DFT results

r2SCAN+U run on Zn2FeV3O11 (space group P-1) finished: oxygen 2p occupation number per atom = 4.9, mean energy of the filled oxygen 2p states measured from the valence band edge = -2.55 eV
r2SCAN+rVV10 run on ordered Mg0.5Cd0.5Te (space group P-4m2) (remark: without LO-TO splitting) finished: maximum zone-center phonon frequency (no LO-TO splitting) = 260 cm⁻¹
DFT (r2SCAN) run on ScMgCo4 (space group F-43m) finished: net spin moment = 0.94 Bohr magnetons per atom
r2SCAN + spin-orbit coupling run on orthorhombic lanthanum disulfide (remark: The undoped crystal's own electrons and holes change the coefficient by 10 μV/K or more up to 10¹⁸ per cm³ at 900 K, and the second set's often at heavier doping and lower temperature too. Those values hang on the gap, and on giving electrons and holes the same relaxation time. r2SCAN usually makes a gap too narrow. HSE06 gives these bands a gap of 1.30 eV) finished: a-axis electrical conductivity per relaxation time σ/τ of the undoped material at 600 K = 0.0014 ×10¹⁸ per Ω m s, a-axis electrical conductivity per relaxation time σ/τ of the undoped material at 900 K = 0.045 ×10¹⁸ per Ω m s, ratio of b-axis electrical conductivity to relaxation time at 600 K without doping = 0.00046 ×10¹⁸ per Ω m s, ratio of c-axis electrical conductivity to relaxation time at 600 K without doping = 0.0011 ×10¹⁸ per Ω m s, ratio of c-axis electrical conductivity to relaxation time at 900 K without doping = 0.036 ×10¹⁸ per Ω m s
DFT (r2SCAN) run on KIrO3 (space group Pn-3) finished: potassium 3p occupation number per atom = 6.0, centroid of the occupied K 3p PDOS (E_F = 0) = -13.36 eV, iridium 5d occupation number per atom = 6.4, centroid of the occupied Ir 5d PDOS (E_F = 0) = -4.34 eV, oxygen 2p occupation number per atom = 4.9, centroid of the occupied O 2p PDOS (E_F = 0) = -4.11 eV
r2SCAN+rVV10 run on ThHTeI (space group R3m), at 300 K finished: lattice thermal conductivity (k_L) = 7.1 W m⁻¹ K⁻¹, lattice thermal conductivity without isotope scattering = 7.2 W m⁻¹ K⁻¹, lattice contribution to the thermal conductivity with 100 nm grains = 3.9 W m⁻¹ K⁻¹, phonon thermal diffusivity = 6.1 mm²/s, C_V = 1.17 MJ/(m³ K), heat-capacity-weighted phonon–phonon linewidth in per cent of frequency = 1.3
DFT (r2SCAN) run on 4H-silicon carbide, carbon–nitrogen defect pair (C_Si–N_C) finished: transition level ε(+/0) measured from the VBM = 1.36 eV, transition level ε(0/-) measured from the VBM = 2.48 eV
DFT (r2SCAN) run on Ca2RuCu3Ge4 (space group P-4m2) finished: bulk modulus B_0 = 96 GPa
DFT (r2SCAN) run on Cu5Zn7In (space group Imm2) finished: unscreened free-electron (Drude) plasma energy = 5.24 eV, unscreened plasma energy (minimum over polarisation directions) = 5.11 eV, lowest-energy plasmon = 12.54 eV, plasmonic figure of merit −ε′/ε″ at 633 nm = 1.3, solar absorptance of an opaque sample = 20 %, T_lum (film thickness 10 nm) = 15 %
RPA+ on HSE06's orbitals run on zinc selenide (ZnSe), bromine diffusing interstitially, zinc-blende, q=+1 (remark: this method missed its lab check) finished: migration energy for three-dimensional diffusion = 0.68 eV
r2SCAN+rVV10 run on SrLaSe2 (space group R-3m) finished: bare plasma frequency ω_pl = 3.71 eV, RMS Fermi velocity = 5.87 ×10⁵ m/s, ρλ = 21.9 ×10⁻¹⁶ Ω m², ω_p,min = 3.36 eV, largest principal plasma frequency = 3.88 eV, resistivity × MFP along the best axis = 20.5 ×10⁻¹⁶ Ω m²
r2SCANh run on LuSc3Se4 (space group Pm-3m) finished: formation energy per atom = -1.79 eV/atom
MACE-MPA-0 (machine-learned potential) run on CaZrZnGa (space group F-43m) finished: shear modulus (VRH average) = 31.81 GPa, E_VRH = 81.26 GPa, C11 = 86.58 GPa, C12 = 47.95 GPa, C44 = 44.43 GPa, Hill-averaged Poisson ratio = 0.277
hybrid DFT (HSE06) run on rock-salt magnesium oxide, lithium–lithium defect pair (Li_Mg–Li_Mg) finished: total magnetic moment in charge state 0 = 2 μB, total magnetic moment in charge state -1 = 1 μB, total magnetic moment in charge state -2 = 0 μB
WC run on Heusler ZrPd2Al (space group Fm-3m) finished: minimum optical phonon frequency ω_min at the Γ point (imaginary modes negative) = 73.00 cm⁻¹
DFT (r2SCAN) run on VZnSn4 (space group P4/mcc) finished: size of the Zn NMR quadrupolar coupling C_Q = 1.23 MHz, highest-frequency Zn NQR line = 0.368 MHz, tin electric field gradient (V_zz) = -17.7 ×10²¹ V/m², Sn-site field-gradient asymmetry parameter = 0.61